r2SCAN+rVV10 run on NiP2S6 in C2 finished: phonon contribution to the entropy (T = 50 K) = 17.1 J/(mol K), phonon contribution to the entropy (T = 100 K) = 62.1 J/(mol K), phonon contribution to the entropy (T = 200 K) = 151.2 J/(mol K), phonon contribution to the entropy (T = 298 K) = 221.4 J/(mol K), phonon contribution to the entropy (T = 600 K) = 363.6 J/(mol K), phonon contribution to the entropy (T = 1000 K) = 474.3 J/(mol K)
r2SCAN+rVV10 run on Ag2SnTe3 in Fdd2 finished: hull distance = 40 meV atom⁻¹, cohesive energy per atom = 3.01 eV/atom, N(E_F) = 0.005 per eV per atom, band value of the electronic specific heat coefficient = 0.072 mJ/(mol K²), mass per unit volume = 6.04 g/cc, formation energy E_f calculated with spin–orbit coupling (SOC) = -0.115 eV/atom
r²SCAN run on Ti10Nb4Ga in C2/m finished: hull distance = 68 meV atom⁻¹, cohesive energy per atom = 5.06 eV/atom, N(E_F) = 1.20 per eV per atom, band value of the electronic specific heat coefficient = 42.5 mJ/(mol K²), mass per unit volume = 5.84 g/cc
r²SCAN run on ScZrCu2Sn2 in P3m1 finished: hull distance = 20 meV atom⁻¹, cohesive energy per atom = 4.50 eV/atom, N(E_F) = 0.43 per eV per atom, band value of the electronic specific heat coefficient = 6.12 mJ/(mol K²), mass per unit volume = 7.33 g/cc, formation energy E_f calculated with spin–orbit coupling (SOC) = -0.500 eV/atom
PBEsol+DMFT run on Rh4CuAl3 in Pmmm finished: Sommerfeld parameter γ = 9.880 mJ/(mol K²)
PBEsol+DMFT run on NiAu in P4/nmm, external pressure of 2 GPa finished: Sommerfeld parameter γ = 18.534 mJ/(mol K²)
PBEsol+DMFT run on VW2Si6 in I4/mmm, (110) surface, 4.5 Å film finished: Sommerfeld parameter γ = 28.944 mJ/(mol K²)
r²SCAN run on Mn5NiPd6 in Immm finished: hull distance = 31 meV atom⁻¹, cohesive energy per atom = 4.24 eV/atom, N(E_F) = 0.39 per eV per atom, band value of the electronic specific heat coefficient = 10.9 mJ/(mol K²), mass per unit volume = 9.33 g/cc